First-principles data

compound  space group  method  result
hexagonal CuZn4As3  P-6m2  PBEsol  cell volume V (Z = 1) 140.7 Å³
monoclinic Ti2Si2O7  C2/m  r2SCAN+rVV10  cell volume V 241.1 Å³; number of atoms in the cell 22; volume per atom 10.96 Å³